Calculated properties

Q: What does r²SCAN give for Nb4Pd (space group C2/m)?
A: The absorption of a small sphere in water (400 to 700 nm) is 11 μm²/μm³ and the absorption of a small sphere in water (700 to 1350 nm) is 2.8 μm²/μm³.

Task: estimate the r²SCAN result for La2TaIr3 (space group R-3m).
Answer: absorption of a small sphere in water (400 to 700 nm) 11 μm²/μm³ and absorption of a small sphere in water (700 to 1350 nm) 5.4 μm²/μm³

Task: estimate the r²SCAN result for HfZrAl2 (space group P4/mmm).
Answer: absorption of a small sphere in water (400 to 700 nm) 16 μm²/μm³ and absorption of a small sphere in water (700 to 1350 nm) 7.1 μm²/μm³

Task: estimate the r2SCAN+rVV10 result for BaPtAs (space group I41md).
Answer: absorption of a small sphere in water (400 to 700 nm) 20 μm²/μm³ and absorption of a small sphere in water (700 to 1350 nm) 8.8 μm²/μm³

Q: What does r²SCAN give for La2NiCu3Ga4 (space group P-4m2)?
A: The absorption of a small sphere in water (400 to 700 nm) is 23 μm²/μm³ and the absorption of a small sphere in water (700 to 1350 nm) is 5.6 μm²/μm³.

Q: What does r²SCAN give for YNiRuSi2 (space group I-4m2)?
A: The absorption of a small sphere in water (400 to 700 nm) is 20 μm²/μm³ and the absorption of a small sphere in water (700 to 1350 nm) is 5.5 μm²/μm³.

Q: What does r²SCAN give for SrCaZn (space group P4/nmm)?
A: The absorption of a small sphere in water (400 to 700 nm) is 54 μm²/μm³ and the absorption of a small sphere in water (700 to 1350 nm) is 6.5 μm²/μm³.

Task: estimate the r²SCAN result for Sr3MgPt3 (space group Cmcm).
Answer: absorption of a small sphere in water (400 to 700 nm) 25 μm²/μm³ and absorption of a small sphere in water (700 to 1350 nm) 8.7 μm²/μm³

Q: What does r²SCAN give for shandite-type Ni3Tl2S2?
A: The absorption of a small sphere in water (400 to 700 nm) is 17 μm²/μm³ and the absorption of a small sphere in water (700 to 1350 nm) is 7.0 μm²/μm³.

Q: What does r²SCAN give for BaCaPd4 (space group F-43m)?
A: The absorption of a small sphere in water (400 to 700 nm) is 18 μm²/μm³ and the absorption of a small sphere in water (700 to 1350 nm) is 4.2 μm²/μm³.

Q: What does r2SCAN+rVV10 give for La8Ge3PTe4 (space group R-3m)?
A: The absorption of a small sphere in water (400 to 700 nm) is 12 μm²/μm³ and the absorption of a small sphere in water (700 to 1350 nm) is 5.9 μm²/μm³.

Q: What does r2SCAN+rVV10 give for C (space group R-3m)?
A: The absorption of a small sphere in water (400 to 700 nm) is 10 μm²/μm³ and the absorption of a small sphere in water (700 to 1350 nm) is 5.6 μm²/μm³.

Task: estimate the r²SCAN result for Mn3Fe (space group Pmmm).
Answer: absorption of a small sphere in water (400 to 700 nm) 13 μm²/μm³ and absorption of a small sphere in water (700 to 1350 nm) 5.0 μm²/μm³

Task: estimate the r²SCAN result for PaRuP (space group P-6m2).
Answer: absorption of a small sphere in water (400 to 700 nm) 12 μm²/μm³ and absorption of a small sphere in water (700 to 1350 nm) 4.6 μm²/μm³

Q: What does r2SCAN+rVV10 give for Ba2CuAl (space group R3m)?
A: The absorption of a small sphere in water (400 to 700 nm) is 46 μm²/μm³ and the absorption of a small sphere in water (700 to 1350 nm) is 6.4 μm²/μm³.

Task: estimate the r²SCAN result for Sc3HfSi8 (space group Pmm2).
Answer: absorption of a small sphere in water (400 to 700 nm) 13 μm²/μm³ and absorption of a small sphere in water (700 to 1350 nm) 5.3 μm²/μm³